Compound	Symmetry	Functional	Cell volume (Z = 2) [Å³]	Volume per atom [Å³]
YBi$_{14}$MoAs$_{8}$S$_{12}$	Cm	r2SCAN+rVV10	1873	26.01